Computed values

| formula | symmetry | case | theory | result |
|---|---|---|---|---|
| pentahydrite (MgSO<sub>4</sub>·5H<sub>2</sub>O) | - | - | r²SCAN+rVV10 | isochoric specific heat at 298 K 1.26 J/(g K) |
| CsMn(CO3)2 | P-1 | - | r²SCAN+U | Neel temperature 30 K; mean field temperature 67 K; Curie Weiss temperature 1.8 K; magnon bandwidth 13 meV; fastest magnon speed 3.6 km/s |
| triclinic As<sub>2</sub>OS<sub>2</sub> | P1 | - | r²SCAN + spin-orbit coupling | valence spin splitting 0.00 meV; conduction spin splitting 0.00 meV; conduction spin splitting coefficient α 0.10 eV Å |
| orthorhombic CuRu<sub>6</sub>Ta<sub>5</sub> | Immm | - | PET-OMat-S (machine-learned potential) | shear modulus (Hill average) 68.71 GPa; Young's modulus (Hill average) 188.0 GPa; Poisson's ratio (Hill average) 0.368; longitudinal speed of sound in a polycrystal 4.839 km/s; transverse speed of sound in a polycrystal 2.210 km/s; elastic Debye temperature 297.5 K |
| rhombohedral AlSiTe | R-3m | 300 K | r²SCAN+rVV10 | cubic forces at classical thermal displacements percent of harmonic 16; four phonon percent of heat carrying phonons scattering 8; tunnelling percent of conductivity 0.00 |
| monoclinic CoAg<sub>3</sub>F<sub>6</sub> | P2<sub>1</sub>/c | - | r²SCAN+U and HSE06 | highest polar longitudinal frequency 552 cm-1 |
| Fm-3m Cu(110) on I41/a ZrGeO4(001), fit 3 | - | - | r²SCAN+rVV10 | shortest distance across 1.84 Å; interface dipole 0.0789 eV |
| monoclinic Sc<sub>2</sub>CeNa<sub>3</sub>S<sub>6</sub> | C2/m | - | DFT-r2SCAN | mean Bader basin volume (Na) 9.3 Å³; mean Bader basin volume (Ce) 19.6 Å³; mean Bader basin volume (Sc) 10.4 Å³; mean Bader basin volume (S) 32.1 Å³ |